* orthorhombic ZrCdKF7 (Cmcm), element: F, temperature: 800, vacancies: 0: PET-MAD, by classical dynamics (remark: an upper limit) log10 D*(F) at 800 K (value or upper limit, perfect crystal, universal-potential MD) -6.25 cm²/s, decimal logarithm of the perfect-crystal fluorine-ion conductivity at 800 K (universal-potential molecular dynamics, estimate or upper limit) -1.64 S/cm
* monoclinic ZrCsF5 (C2/c), element: F, temperature: 800, vacancies: 0: PET-MAD, by classical dynamics (remark: an upper limit, from simulated cells that differ widely) log10 D*(F) at 800 K (value or upper limit, perfect crystal, universal-potential MD) -6.58 cm²/s